{"compound": "LaNb2Ru2", "space_group": "I4/mmm", "method": "DFT-r2SCAN", "L*": 78, "CIELAB a*": 1, "CIELAB yellow-blue coordinate b*": 1, "colour coordinate C* (CIELAB)": 1}
{"compound": "Ba3Zn2Bi4", "space_group": "C2/m", "method": "r2SCAN+rVV10", "L*": 73, "CIELAB a*": 2, "CIELAB yellow-blue coordinate b*": -1, "colour coordinate C* (CIELAB)": 2}
{"compound": "Ca2Pd6Sb", "space_group": "C2/m", "method": "DFT-r2SCAN", "L*": 78, "CIELAB a*": 0.00, "CIELAB yellow-blue coordinate b*": 4, "colour coordinate C* (CIELAB)": 4}
{"compound": "YTaCo", "space_group": "P4/nmm", "method": "DFT-r2SCAN", "L*": 75, "CIELAB a*": 6, "CIELAB yellow-blue coordinate b*": -3, "colour coordinate C* (CIELAB)": 7}
{"compound": "Ta4Nb4W", "space_group": "I4/mmm", "method": "DFT-r2SCAN", "L*": 75, "CIELAB a*": 2, "CIELAB yellow-blue coordinate b*": -2, "colour coordinate C* (CIELAB)": 2}
{"compound": "Ca2Pd3Sb4", "space_group": "I4/mmm", "method": "DFT-r2SCAN", "L*": 77, "CIELAB a*": 3, "CIELAB yellow-blue coordinate b*": 19, "colour coordinate C* (CIELAB)": 20}
{"compound": "Sr2Pd3InAs4", "space_group": "P-4m2", "method": "DFT-r2SCAN", "L*": 69, "CIELAB a*": 5, "CIELAB yellow-blue coordinate b*": 5, "colour coordinate C* (CIELAB)": 7}
{"compound": "Y3CS2", "space_group": "Immm", "method": "DFT-r2SCAN", "L*": 56, "CIELAB a*": -5, "CIELAB yellow-blue coordinate b*": -2, "colour coordinate C* (CIELAB)": 5}
{"compound": "LaMg2Ru", "space_group": "Pnma", "method": "DFT-r2SCAN", "L*": 77, "CIELAB a*": -2, "CIELAB yellow-blue coordinate b*": 0.00, "colour coordinate C* (CIELAB)": 2}
{"compound": "Y5Te5S2", "space_group": "C2/m", "method": "r2SCAN+rVV10", "L*": 59, "CIELAB a*": -1, "CIELAB yellow-blue coordinate b*": -9, "colour coordinate C* (CIELAB)": 9}
{"compound": "La3Ni2Zn7", "space_group": "R-3m", "method": "DFT-r2SCAN", "L*": 84, "CIELAB a*": -2, "CIELAB yellow-blue coordinate b*": 3, "colour coordinate C* (CIELAB)": 3}
{"compound": "Hf2ZrRh3", "space_group": "P-3m1", "method": "DFT-r2SCAN", "L*": 75, "CIELAB a*": 5, "CIELAB yellow-blue coordinate b*": 14, "colour coordinate C* (CIELAB)": 15}
{"compound": "ScHf2NiIr2Al3", "space_group": "Amm2", "method": "DFT-r2SCAN", "L*": 76, "CIELAB a*": -1, "CIELAB yellow-blue coordinate b*": -3, "colour coordinate C* (CIELAB)": 3}
{"compound": "In2TeCl", "space_group": "Pmmn", "method": "r2SCAN+rVV10", "L*": 68, "CIELAB a*": -1, "CIELAB yellow-blue coordinate b*": 3, "colour coordinate C* (CIELAB)": 4}
{"compound": "MgMnRhCu", "space_group": "I-4m2", "method": "DFT-r2SCAN", "L*": 81, "CIELAB a*": 3, "CIELAB yellow-blue coordinate b*": 0.00, "colour coordinate C* (CIELAB)": 3}
{"compound": "CaYRhGa", "space_group": "Amm2", "method": "DFT-r2SCAN", "L*": 80, "CIELAB a*": 0.00, "CIELAB yellow-blue coordinate b*": 7, "colour coordinate C* (CIELAB)": 7}
{"compound": "RbTh2Se6", "space_group": "Immm", "method": "r2SCAN+rVV10", "L*": 61, "CIELAB a*": 4, "CIELAB yellow-blue coordinate b*": 10, "colour coordinate C* (CIELAB)": 10}
{"compound": "GaZr2Te4", "space_group": "P2/m", "method": "r2SCAN+rVV10", "L*": 61, "CIELAB a*": 8, "CIELAB yellow-blue coordinate b*": -1, "colour coordinate C* (CIELAB)": 8}
{"compound": "TaVB3", "space_group": "Cmcm", "method": "DFT-r2SCAN", "L*": 80, "CIELAB a*": 0.00, "CIELAB yellow-blue coordinate b*": 6, "colour coordinate C* (CIELAB)": 6}
{"compound": "Mg8PdCu2", "space_group": "Immm", "method": "DFT-r2SCAN", "L*": 88, "CIELAB a*": -5, "CIELAB yellow-blue coordinate b*": -2, "colour coordinate C* (CIELAB)": 5}
{"compound": "SiBiP", "space_group": "P3m1", "method": "r2SCAN+rVV10", "L*": 65, "CIELAB a*": -6, "CIELAB yellow-blue coordinate b*": -8, "colour coordinate C* (CIELAB)": 10}
{"compound": "Zr4RhIr", "space_group": "I422", "method": "DFT-r2SCAN", "L*": 80, "CIELAB a*": -4, "CIELAB yellow-blue coordinate b*": 5, "colour coordinate C* (CIELAB)": 6}
{"compound": "Mg3CuIn", "space_group": "C2/m", "method": "DFT-r2SCAN", "L*": 89, "CIELAB a*": -3, "CIELAB yellow-blue coordinate b*": -3, "colour coordinate C* (CIELAB)": 5}
{"compound": "Pd4Au2Zn3", "space_group": "C2/m", "method": "DFT-r2SCAN", "L*": 81, "CIELAB a*": 1, "CIELAB yellow-blue coordinate b*": 6, "colour coordinate C* (CIELAB)": 6}
{"compound": "LaZn3Si2", "space_group": "C2/m", "method": "DFT-r2SCAN", "L*": 79, "CIELAB a*": 2, "CIELAB yellow-blue coordinate b*": 1, "colour coordinate C* (CIELAB)": 2}
{"compound": "Pd2AgBi", "space_group": "P4/mmm", "method": "DFT-r2SCAN", "L*": 82, "CIELAB a*": -1, "CIELAB yellow-blue coordinate b*": 1, "colour coordinate C* (CIELAB)": 2}
{"compound": "Mg12RuIn6", "space_group": "R-3", "method": "DFT-r2SCAN", "L*": 89, "CIELAB a*": 0.00, "CIELAB yellow-blue coordinate b*": -1, "colour coordinate C* (CIELAB)": 1}
{"compound": "ScRuIn3", "space_group": "Pm-3m", "method": "DFT-r2SCAN", "L*": 75, "CIELAB a*": 0.00, "CIELAB yellow-blue coordinate b*": 2, "colour coordinate C* (CIELAB)": 2}
{"compound": "Ca2InGa2", "space_group": "C2/m", "method": "DFT-r2SCAN", "L*": 79, "CIELAB a*": 1, "CIELAB yellow-blue coordinate b*": -2, "colour coordinate C* (CIELAB)": 2}
{"compound": "Mg8AuZn2", "space_group": "C2/m", "method": "DFT-r2SCAN", "L*": 92, "CIELAB a*": 0.00, "CIELAB yellow-blue coordinate b*": 0.00, "colour coordinate C* (CIELAB)": 1}
{"compound": "Ca3Zn2In9", "space_group": "Immm", "method": "DFT-r2SCAN", "L*": 86, "CIELAB a*": -1, "CIELAB yellow-blue coordinate b*": -2, "colour coordinate C* (CIELAB)": 2}
{"compound": "YTi4Rh5", "space_group": "P4/mmm", "method": "DFT-r2SCAN", "L*": 73, "CIELAB a*": 3, "CIELAB yellow-blue coordinate b*": -3, "colour coordinate C* (CIELAB)": 4}